DFT results

Task: estimate the r²SCAN+rVV10 result for InPSe3S (P1).
Answer: bulk over shear modulus 1.85, longitudinal sound speed 3.14 km/s, transverse sound speed 1.76 km/s, mean sound speed 1.96 km/s, Debye temperature 195 K and minimum lattice thermal conductivity 0.41 W/(m K)